First-principles data

LDA run on A15 Mo3Si (Pm-3n) finished: E_f = -0.4 eV/atom; vs experiment: formation enthalpy = -116.4 kJ/mol (cubic)
r²SCAN run on SmCo2P2 (I4/mmm) finished: E_f = -1.0 eV/atom